Simulation summary

| compound | system | theory | mean ε_trans [%] |
|---|---|---|---|
| δ-Pd2Al3 | -1% axial strain in the [1-100] direction | r²SCAN | 0.273 |